Computed values

Task: estimate the r2SCAN result for Y4RhSn (space group C2/c).
Answer: energy above hull 91 meV/atom, cohesive energy 4.83 eV/atom, density 5.75 g/cm³ and formation energy with spin-orbit coupling -0.635 eV/atom

Q: What does r2SCAN give for Fe3Pd4Pt (space group Pmma)?
A: The site moments (Pt) is 0.34 μB.